Simulation summary

## P4/nmm LaOBr(001) on P-6m2 WN(10-10)
r²SCAN+rVV10 results
remark: an idealized interface; this method failed its lab check
inverse interface capacitance with relaxed ions: 6.1 m²/F
added equivalent oxide thickness with relaxed ions: 2.1 Å

## Ta2W5Nb in I4/mmm, No. 139
r²SCAN results
volume: 16.5 Å³/atom

## Ti4NbCo5 in P4/mmm
GGA-PBEsol results
remark: the magnetic order is undecided
largest atomic moment: 0.82 μB
magnetisation: 0.00 T
size of the spin polarisation at Fermi level: 0.00 %
lead of parallel spins over the best other order: -2 meV per magnetic atom

## a-O60Sc40, hydrogen replacing oxygen (HO), average over sites, Fermi level at the valence band maximum, referenced to the H2 and O2 molecules
HSE results
remark: this method failed its lab check; a learned potential made the glass
formation energy (charge +1): 1.11 eV
formation energy (charge 0): 5.95 eV
formation energy (charge -1): 10.79 eV

## AlInHg2F4 in P1, No. 1
GGA-PBEsol results
remark: doubtful
volume: 22.8 Å³/atom

## MgRb2Te2 in Ibam, No. 72, at T = 300 K
r²SCAN+rVV10 results
lattice thermal conductivity: 0.79 W/(m K)
isotopically pure lattice thermal conductivity: 0.80 W/(m K)
lattice thermal conductivity in 100 nm grains: 0.64 W/(m K)
lattice thermal diffusivity: 0.79 mm²/s
isochoric heat capacity: 1.00 MJ/(m³ K)
heat capacity weighted anharmonic linewidth percent of frequency: 3.0

## CaCu5-type Fe5Y in P6/mmm, No. 191
r²SCAN results
plasma frequency: 4.27 eV
rms Fermi velocity: 3.54 ×10⁵ m/s
resistivity times mean free path: 13.1 ×10⁻¹⁶ Ω m²
lowest plasma frequency: 4.21 eV
highest plasma frequency: 4.39 eV
resistivity times mean free path along best axis: 11.7 ×10⁻¹⁶ Ω m²

## CaK2P2O7 in P21/c, No. 14
r²SCAN results
bulk modulus: 47 GPa

## Mg2Ta2O7 in P-1, at 300 K
r²SCAN results
lattice thermal conductivity within one 100 nm grain (a): 3.0 W/(m K)
lattice thermal conductivity within one 100 nm grain (b): 3.3 W/(m K)
lattice thermal conductivity within one 100 nm grain (c): 3.1 W/(m K)

## Ta3Se4 in R-3, No. 148, (10-11) face
r²SCAN+rVV10 results
surface energy: 0.56 J/m2

## 3R-GaSe
r²SCAN+rVV10 results
mean linear thermal expansion at 300 K: 9.8 ppm/K
mean linear thermal expansion from 300 to 1000 K: 10.2 ppm/K
fully quasi harmonic thermal expansion at 300 K: 10.5 ppm/K
mean Gruneisen parameter at 300 K: 0.47
thermal pressure at 300 K: 0.74 MPa/K
zero point swelling: 0.35 % of volume
measured: GaSe (phase not stated): linear thermal expansion coefficient 10.8 10⁻⁶/K (single crystal, 300 K)

## MgV4Sb2(PO4)6 in C2
r²SCAN+U results
electron density of states mass: 22 m_e
effective density of conduction states at 300 K: 2.5e+21 per cm³
distance to the next conduction band of its spin: 0.00 eV
hole density of states mass: 20 m_e
effective density of valence states at 300 K: 2.2e+21 per cm³
distance to the next valence band of its spin: 0.00 eV

## alpha-GaN, vacancy–iron defect pair (VGa–FeGa)
HSE results
binding energy (positive if they attract) (Fe_Ga(0) + v_Ga(+1) → Fe_Ga–v_Ga(+1)): 0.22 eV
binding energy (positive if they attract) (Fe_Ga(0) + v_Ga(0) → Fe_Ga–v_Ga(0)): 0.22 eV
binding energy (positive if they attract) (Fe_Ga(0) + v_Ga(-1) → Fe_Ga–v_Ga(-1)): 0.21 eV
binding energy (positive if they attract) (Fe_Ga(0) + v_Ga(-2) → Fe_Ga–v_Ga(-2)): 0.21 eV
binding energy (positive if they attract) (Fe_Ga(0) + v_Ga(-3) → Fe_Ga–v_Ga(-3)): 0.24 eV

## FeNi3 in Imm2
r²SCAN results
permittivity at 633 nm (ε1): -9.4
permittivity at 633 nm (ε2): 26

## CrTlCs2F6 in Fm-3m, No. 225
HSE results
calculated least direct gap: 5.73 eV
calculated band gap with spin-orbit coupling: 5.53 eV

## NaBS2 in R-3c, No. 167
r²SCAN results
rms displacement along one axis at 298 K (Na): 0.198 Å
rms displacement along one axis at 298 K (B): 0.140 Å
rms displacement along one axis at 298 K (S): 0.159 Å

## GeVO5P in P-1, No. 2
r²SCAN+U results
net moment: 0.00 μB/atom

## CoRbAsO4 in R-3, No. 148
r²SCAN+U results
nearest neighbours (As–O): 1.67 Å
nearest neighbours (Co–O): 2.09 Å
nearest neighbours (Rb–O): 2.85 Å

## Cd3O2S in Cc
r²SCAN results
lattice thermal conductivity in its best direction at 300 K by the Boltzmann equation in r2SCAN: 4.04 W/(m K)
share of the lattice thermal conductivity in r2SCAN at 300 K that is left in grains of 50 nm: 60 %

## Sc2NbWC3H in R3m, No. 160, compare: mixture
BEEF-vdW against the same mixture relaxed again results
energy in BEEF-vdW above the mixture of its competing phases: 7 meV per atom

## Ga2GeO5 in Cmcm, No. 63, antisite germanium on the gallium sublattice (GeGa)
HSE results
remark: further charges may be stable
transition level above valence band (+1/0): 4.53 eV
transition level below conduction band (+1/0): 0.02 eV

## Ag2CuZr in Pmm2, No. 25
r²SCAN results
colour CIELAB (L*): 85
colour CIELAB (a*): -2
colour CIELAB (b*): 14
colour CIELAB (C*): 14

## Mg5Ag4 in P63/mcm
r²SCAN results
states at the Fermi level: 0.23 per eV per atom

## PtLa4PTe2 in P2/m, No. 10
r²SCAN+rVV10 results
mean Bader basin volume (La): 23.3 Å³
mean Bader basin volume (Pt): 35.8 Å³
mean Bader basin volume (P): 33.1 Å³
mean Bader basin volume (Te): 42.0 Å³